formula  symmetry  theory  magnitude of C_Q(Al) [MHz]  highest nuclear quadrupole resonance frequency of aluminum [MHz]
orthorhombic Sr2InAlSe5  Cmc21  r²SCAN+rVV10  3.77  1.02